Computed values

DFT-r2SCAN gives hexagonal Ca5Ir3O12 (P-62m) a bulk modulus of 137 GPa.
r2SCAN+U predicts that rhombohedral Co2ScSbO6 (R3) has a bulk modulus of 188 GPa.
DFT-r2SCAN gives Mg2Pd6Te (P-62m) a bulk modulus of 126 GPa.
r2SCAN+U gives triclinic Ni2CrV3(PO4)6 (P1) a bulk modulus of 153 GPa.
r2SCAN+rVV10 predicts that rhombohedral TaS2 (R-3m) has a bulk modulus of 49 GPa.
PET-OMat-S (machine-learned potential) gives monoclinic Hf3CN2 (C2/m) (C2/m order with 50% unlike pairs) a bulk modulus of 248 GPa.
DFT-r2SCAN predicts that tetragonal Nb2MoRh (P4/mmm) has a bulk modulus of 230 GPa.
DFT-r2SCAN gives MoB3 (R-3m) a bulk modulus of 279 GPa.
DFT-r2SCAN predicts that trigonal Ti3NbC2P2 (P3m1) has a bulk modulus of 206 GPa.
DFT-r2SCAN gives rhombohedral Ti13Rh8Al9 (R3m) a bulk modulus of 159 GPa.
GFN1-xTB (tight binding) predicts that C4SiGe5 (Cm) has a bulk modulus of 121 GPa.
DFT-r2SCAN predicts that tetragonal MnCo4Si3 (P4/mmm) has a bulk modulus of 237 GPa.